Computed values

| Crystal | Symmetry | Theory | Remark | Magnetic moment [μB per formula unit] |
|---|---|---|---|---|
| Na₂MnSnTe₄ | #81 | HSE06 | - | 0.00 |
| InFeMo₂O₈ | #1 | PBE+U | another spin order may be lower | 5.00 |
| Sr2Pd2Mn2Si3Ge | C2 | PBEsol | another spin order may be lower | 5.63 |
| ScTaO₄ | #109 | r²SCAN | - | 0.00 |
| Ca2NiTaO6 | P21/m | r2SCAN+U | - | 1.0 |
| ErRh₃Be₂ | #74 | PBEsol | 4f moments left out | 0.00 |
| BaSc₂Sn₃ | #164 | r²SCAN | the magnetic order is undecided | 0.26 |
| Fe₄CoPd | #156 | r²SCAN | - | 14.00 |